Simulation summary

Crystal, Symmetry, Case, Functional, Remark, Result
MgV2O6(001)/SrMg2Sb2(0001) heterojunction, -, -, r²SCAN+rVV10 with HSE06 band edges, -, VBM of the film relative to the substrate -3.47 eV; CBM of the film relative to the substrate -0.78 eV
YNi4In, F-43m, "(110) surface, ending in half a plane of Ni over YNi2In", DFT-r2SCAN, -, E_vac − E_F 4.0 eV
rhombohedral Bi4Te2S, R-3m, "gap: HSE06, wavelength: 193, period: 100, width: 30, height: 150", "r²SCAN, with independent particles", -, n_film(193 nm) 0.83; 193 nm k value of the film 1.19
orthorhombic Sr2MnScSe5, Cmc21, -, r²SCAN+rVV10, -, volume per atom 25 Å³/atom
rhombohedral CrV3Se8, R-3m, -, r²SCAN+rVV10, -, calculated monolayer band gap 0.00 eV
orthorhombic K2CuP, Cmcm, -, r²SCAN+rVV10, -, average Bader charge of K 0.74 e; average Bader charge of Cu -0.11 e; average Bader charge of P -1.36 e
monoclinic SbH3F8, P21, -, r²SCAN+rVV10, -, F 2p PDOS per atom integrated over occupied states 5.6; mean energy of the filled fluorine 2p states measured from the valence band edge -1.95 eV
monoclinic K2TeS4, C2/m, -, r²SCAN+rVV10, -, convex hull distance ΔE_hull 12 meV atom⁻¹; cohesive energy of the solid 3.13 eV/atom; calculated density 3.00 g cm⁻³; formation energy E_f calculated with spin–orbit coupling (SOC) -0.746 eV/atom
monoclinic AlTaW2O8, P2/c, -, r²SCAN+U, -, electron effective mass m* 1.70 m_e
orthorhombic VMoRh2, Cmmm, -, DFT-r2SCAN, -, bulk modulus B 271 GPa
trigonal SrCd2Cl6, P-31m, -, r²SCAN+rVV10, -, m_h (∥ ab) 2.9 m_e; effective mass of holes in the c direction 5.3 m_e
TiTaWAl, Pmmm, -, PET-MAD-S 1.6 (machine-learned potential), without LO-TO splitting, highest phonon wavenumber at q = 0 (without LO–TO splitting) 355 cm-1
Ce2NiIr, P21/m, -, DFT-r2SCAN, -, volume per atom 21 Å³/atom
tetragonal CdIn2SnAs4, I-42m, -, SG4, -, volume per atom 28 Å³/atom
monoclinic La2Pd6AuB, C2/m, -, DFT-r2SCAN, -, elastic stiffness constant C11 168 GPa; elastic stiffness constant C12 81.1 GPa; elastic stiffness constant C13 75.5 GPa; elastic stiffness constant C22 177 GPa; elastic stiffness constant C23 91.2 GPa; elastic stiffness constant C33 136 GPa
Th2RuB10, Pbam, -, DFT-r2SCAN, -, density of states at the Fermi energy including spin-orbit interaction 0.19 per eV per atom